Calculated properties

BaCdPo2 (Pnma) was studied in HSE06+D3, where its average volume per atom equals 36.0 Å^3/atom.

the ThOs2B2 (010) surface (Fddd, No. 70) (outermost layer B, subsurface ThOs2) was studied in r2SCAN meta-GGA, where its mean in-plane tensile surface stress equals 3.4 N/m.

Within SCAN+rVV10, Ag5Al4 (I4/mmm, No. 139) (remark: doubtful: it includes the strain energy of another functional's geometry) is found to have an E_f of -0.08 eV atom⁻¹.

ScAuGe (P-6m2, No. 187) was studied in r2SCAN meta-GGA, where its average atomic basin volume of scandium from Bader analysis equals 11.3 Å³, its average atomic basin volume of gold from Bader analysis equals 24.9 Å³ and its average atomic basin volume of germanium from Bader analysis equals 19.6 Å³.

Within r2SCAN meta-GGA, trigonal BiPO4 is found to have a highest linear electro-optical (Pockels) coefficient of 7.13 pm/V, a largest EO figure of merit n³r of 42.7 pm/V and a maximum electro-optic figure of merit n³r/ε (ε along the field) of 2.00 pm/V.

Within r2SCAN meta-GGA, the Sr3SbO (110) surface (Pm-3m, No. 221) (remark: on (110), next to Sr) is found to have an activation barrier E_a for dissociative adsorption of CH4(g) calculated with the r2SCAN functional of 0.97 eV, a DFT-r2SCAN reaction barrier for CH4 dissociation from the adsorbed molecular precursor of 1.12 eV and a r2SCAN TS energy for CH4 dissociation relative to the gas-phase molecule and clean surface of 0.97 eV.

Within DFT (PBEsol), Fe5Pt6Pd (Cmmm) (spins alternating (100) planes) is found to have an average volume per atom of 13.6 Å^3/atom.

Within r2SCAN meta-GGA, Ni6Ge2As (P-62m, No. 189) is found to have an unscreened Drude plasma frequency ħω_p of 3.92 eV, a smallest principal value of unscreened ħω_p of 3.74 eV, a lowest plasmon energy ħω_pl of 19.96 eV, a −ε′/ε″ (633 nm) of 0.25, a solar absorptance α_s (opaque) of 42 % and a light transmittance τ_v of a 10 nm layer of 25 %.

Within r2SCAN+rVV10, ReHfSe4 (Cmmm, No. 65) is found to have a theoretical electronic band gap of 0.00 eV.

Within HSE06 hybrid DFT, holes in Li3NdSb2 (P-3m1, No. 164) is found to have a maximum S²σ/τ at 300 K for abs(S) ≥ 100 μV/K of 3.8 ×10¹⁰ W/(m K² s), a maximum S²σ/τ at 600 K for abs(S) ≥ 100 μV/K of 11 ×10¹⁰ W/(m K² s) and a maximum S²σ/τ at 900 K for abs(S) ≥ 100 μV/K of 36 ×10¹⁰ W/(m K² s).

Within r2SCAN+rVV10, NaTlTe2 (P-6m2, No. 187) is found to have an average net Bader charge per Na atom of 0.85 e, an average net Bader charge per Tl atom of 0.44 e and an average net Bader charge per Te atom of -0.64 e.

Y2MnGa3 (P63/mmc) was studied in r2SCAN meta-GGA, where its Mn–Ga nearest-neighbor distance equals 2.70 Å and its Y–Ga nearest-neighbor distance equals 3.10 Å.

As on Ga's site in Ga5As3S3 (Pmm2) (site 1a at 0 0 0, in the growth that favours it most) was studied in r2SCAN with HSE06 band edges (remark: further charges may be stable), where its formation energy with the Fermi level at midgap equals 1.75 eV.

Within r2SCAN meta-GGA, Sc4Au3Ge (R-3m, No. 166) is found to have a number of electrons in occupied 3d states per Sc atom of 1.9, a centroid of the occupied Sc 3d PDOS (E_F = 0) of -2.37 eV, a number of electrons in occupied 5d states per Au atom of 9.6, a centroid of the occupied Au 5d PDOS (E_F = 0) of -5.18 eV, a number of electrons in occupied 4s states per Ge atom of 1.5 and a centroid of the occupied Ge 4s PDOS (E_F = 0) of -8.82 eV.

alpha-Ta (-1.5% biaxial strain parallel to (111)) was studied in DFT (PBEsol), where its theoretical electronic band gap equals 0.00 eV. In experiments on unstrained Ta (Im-3m), the band gap is 0 eV (a metal, no gap).

Within r2SCAN+U, FeMoO4 (P-1, No. 2) is found to have an E_f of -1.86 eV atom⁻¹. In experiments on FeMoO4 (phase not stated), the formation enthalpy is -257.5 kcal/mol (298 K).